DFT results

vdW-DF-cx gives orthorhombic Fe₅Co₆Ga (No. 65) (remark: doubtful: it includes the strain energy of another functional's geometry) an energy of formation of -0.1 eV/atom.

vdW-DF3-opt2 gives filled skutterudite PrRu₄P₁₂ an energy of formation of -0.7 eV/atom.

r²SCAN predicts that orthorhombic Y₂ZnS₄ (No. 62) has an energy of formation of -2.0 eV/atom.

r²SCAN gives tetragonal Na₅NdW₄O₁₆ (No. 88) an energy of formation of -2.5 eV/atom.

PET-OMat-S (machine-learned potential) gives trigonal InAl₃As₃Bi (No. 156) an energy of formation of -0.2 eV/atom.

r²SCAN+rVV10 predicts that tetragonal LaAg₂Sb₂ (No. 129) has an energy of formation of -0.5 eV/atom.

r²SCAN gives AgAuZn4 (F-43m) an energy of formation of -0.1 eV/atom.

r²SCAN predicts that Ba3AgGa (C2/m) has an energy of formation of -0.3 eV/atom.

r²SCAN+U predicts that cubic Cu₂Co₃MnO₈ (No. 212) has an energy of formation of -1.3 eV/atom.

r²SCAN predicts that orthorhombic LaRh₂GeN (No. 63) has an energy of formation of -0.8 eV/atom.

MACE-MPA-0 (machine-learned potential) gives tetragonal Y₂ZnIn (No. 123) an energy of formation of -0.5 eV/atom.

Measurements on CaMnSi2O6 (C2/c) find a formation enthalpy of -2947.2 kJ/mol (clinopyroxene, 298 K). r²SCAN+U+rVV10 predicts that johannsenite (CaMnSi₂O₆) has an energy of formation of -3.0 eV/atom.

r²SCAN+U+rVV10 predicts that Na6NiI8 (Fm-3m) has an energy of formation of -1.2 eV/atom.

rev-vdW-DF2 gives monoclinic ordered Zr₀.₅Ti₀.₅PtSe₃Te (No. 8) an energy of formation of -0.8 eV/atom.

r²SCAN gives cubic FeNi₂₄Ga₄Ge₃ (No. 221) an energy of formation of -0.2 eV/atom.

r²SCAN gives tetragonal ordered MnFeCoGa₀.₅Al₀.₅ (No. 115) an energy of formation of -0.1 eV/atom.

r²SCAN+rVV10 gives monoclinic C₅H₅N₃O (No. 14) an energy of formation of -0.2 eV/atom.

r²SCAN+rVV10 predicts that tetragonal TaPd₆Sn (No. 123) has an energy of formation of -0.5 eV/atom.

r²SCAN predicts that orthorhombic ordered CdSe₀.₇₅Te₀.₂₅ (No. 65) has an energy of formation of -0.6 eV/atom.

r²SCAN gives hexagonal Ti₂Al (No. 194) an energy of formation of -0.3 eV/atom.

r²SCAN gives V2WMoC3 (Cm) an energy of formation of -0.3 eV/atom.

When YbBr3 (R-3) is measured, the formation enthalpy is -775 kJ/mol, or -2.01 eV/atom (298 K). r²SCAN+rVV10 predicts that monoclinic ytterbium(III) bromide (No. 12) has an energy of formation of -1.9 eV/atom.

r²SCAN predicts that monoclinic Gd₂CoSi₂ (No. 12) has an energy of formation of -0.7 eV/atom.

r²SCAN+U predicts that monoclinic MoP₂O₇ (No. 15) has an energy of formation of -2.3 eV/atom.

r²SCAN predicts that Hf4InAlC2 (P-6m2) has an energy of formation of -0.8 eV/atom.

PET-OMAD-S (machine-learned potential) gives Al5N2As2Sb (R3m) an energy of formation of -0.3 eV/atom.

MACE-MPA-0 (machine-learned potential) predicts that monoclinic CoSBr (No. 12) (remark: doubtful: it includes the strain energy of another functional's geometry) has an energy of formation of -0.4 eV/atom.

r²SCAN+rVV10 gives CsCe2CuTeSe3 (Cmcm) an energy of formation of -1.7 eV/atom.

r²SCAN+rVV10, corrected for spin-orbit coupling predicts that Tl4Nb2S11 (P-1) has an energy of formation of -0.6 eV/atom.

rVV10 predicts that monoclinic ordered Sn₀.₅Ge₀.₅O (No. 7) has an energy of formation of -1.4 eV/atom.

RPA@r²SCAN predicts that hexagonal TaRh₃ (No. 194) has an energy of formation of -0.6 eV/atom.

r²SCAN predicts that SrBi2O6 (P-31m) has an energy of formation of -1.5 eV/atom.